Computed values

r2SCAN+U predicts that SnCrAlO6 (space group P4_2nm) has a magnitude of the Cr spin magnetic moment with spin-orbit coupling of 1.19 Bohr magnetons and a total spin mag. moment incl. SO coupling of 1.00 μB per formula unit.
r²SCAN gives Fe2WAl (space group P4/mmm) a magnitude of the Fe spin magnetic moment with spin-orbit coupling of 2.13 Bohr magnetons.
r2SCAN+rVV10 gives Tl3AmSe3 (space group P21/m) a magnitude of the Am spin magnetic moment with spin-orbit coupling of 5.78 Bohr magnetons and a total spin mag. moment incl. SO coupling of 5.85 μB per formula unit.
r2SCAN+rVV10 gives PaSr2Cl8 (space group C2/m) a magnitude of the Pa spin magnetic moment with spin-orbit coupling of 0.84 Bohr magnetons and a total spin mag. moment incl. SO coupling of 0.93 μB per formula unit.
r2SCAN+U predicts that WNbO4 (space group Cmmm) has a magnitude of the W spin magnetic moment with spin-orbit coupling of 1.39 Bohr magnetons.
r2SCAN+rVV10 gives PaSc2Cs2Te6 (space group C2/m) a magnitude of the Pa spin magnetic moment with spin-orbit coupling of 0.95 Bohr magnetons and a total spin mag. moment incl. SO coupling of 0.93 μB per formula unit.
r2SCAN+U+rVV10 predicts that NaIn2TiI6 (space group P1) has a magnitude of the Ti spin magnetic moment with spin-orbit coupling of 0.97 Bohr magnetons and a total spin mag. moment incl. SO coupling of 1.01 μB per formula unit.
r2SCAN+U gives WYSrBaO6 (space group P2) a magnitude of the W spin magnetic moment with spin-orbit coupling of 0.41 Bohr magnetons and a total spin mag. moment incl. SO coupling of 0.96 μB per formula unit.